Calculations on Au$_{3}$Sc (Pmmn, #59) with r²SCAN yield a mean Bader charge on scandium atoms of 1.73 e and a mean Bader charge on gold atoms of -0.58 e.
With r²SCAN, we obtain for Al$_{2}$CuIr$_{2}$NiTi$_{2}$ (P-4m2, #115) a bulk modulus B of 202 GPa.